HfZrC2 in I41/amd / PET-OMAD-S (machine-learned potential) / volume of the unit cell 199.8 Å³ / number of formula units Z 4 / volume per atom 12.49 Å³
ordered Sn₀.₅Ge₀.₅Te in No. 123 / PET-OMat-S (machine-learned potential) / volume of the unit cell 120.2 Å³ / number of atoms in the cell 4 / volume per atom 30.06 Å³
cubic GeSe / PET-MAD-S 1.6 (machine-learned potential) / volume of the unit cell 179.3 Å³ / number of atoms in the cell 8
double perovskite Cs₂NaYF₆ / PBE / volume of the unit cell (40 atoms) 776.1 Å³